[a learned potential, Reuss's bound at 300 K, on a structure that the potential relaxed and DFT didn't] In3La4 in No. 220: KR (300 K, MLIP) = 46.8 GPa
[a learned potential, Reuss's bound at 300 K, on a structure that the potential relaxed and DFT didn't] RuRh3As12 in R-3: KR (300 K, MLIP) = 134 GPa
[PET-OMAD, Reuss's bound at 300 K (on a structure that the potential relaxed and DFT didn't)] InLiS2 in No. 26: KR (300 K, MLIP) = 36 GPa
[a learned potential, Reuss's bound at 300 K, on a structure that the potential relaxed and DFT didn't] Pb2InYb2 in No. 65: KR (300 K, MLIP) = 36.7 GPa
[a learned potential, Reuss's bound at 300 K, on a structure that the potential relaxed and DFT didn't] InLaLi2 in No. 225: KR (300 K, MLIP) = 43.2 GPa
[PET-OMat, Reuss's bound at 300 K (on a structure that the potential relaxed and DFT didn't)] Ni3MnO4 in R-3m: KR (300 K, MLIP) = 166 GPa
[a learned potential, Reuss's bound at 300 K, on a structure that the potential relaxed and DFT didn't] CrLi2O2F in No. 164: KR (300 K, MLIP) = 105.3 GPa
[a learned potential, Reuss's bound at 300 K, on a structure that the potential relaxed and DFT didn't] AlHo2Ge2 in No. 127: KR (300 K, MLIP) = 79.8 GPa
[a learned potential, Reuss's bound at 300 K, on a structure that the potential relaxed and DFT didn't] SnNi2Tb in No. 194: KR (300 K, MLIP) = 99.9 GPa
[a learned potential, Reuss's bound at 300 K, on a structure that the potential relaxed and DFT didn't] V5B3C in No. 63: KR (300 K, MLIP) = 244.5 GPa
[PET-OMAD, Reuss's bound at 300 K (on a structure that the potential relaxed and DFT didn't)] Bi2CaNa4 in No. 160: KR (300 K, MLIP) = 20 GPa
[a learned potential, Reuss's bound at 300 K, on a structure that the potential relaxed and DFT didn't] Tl2HgPd5Mg2 in No. 166: KR (300 K, MLIP) = 116.9 GPa
[a learned potential, Reuss's bound at 300 K, on a structure that the potential relaxed and DFT didn't] Ni2NdAs2 in No. 139: KR (300 K, MLIP) = 115.9 GPa
[PET-OMAD, Reuss's bound at 300 K (on a structure that the potential relaxed and DFT didn't)] Hg2Pd3S2 in No. 166: KR (300 K, MLIP) = 71 GPa
[a learned potential, Reuss's bound at 300 K, on a structure that the potential relaxed and DFT didn't] Hf9Mg4Li2N14 in No. 164: KR (300 K, MLIP) = 193 GPa
[a learned potential, Reuss's bound at 300 K, on a structure that the potential relaxed and DFT didn't] Ga3ZnTb2 in No. 156: KR (300 K, MLIP) = 74.1 GPa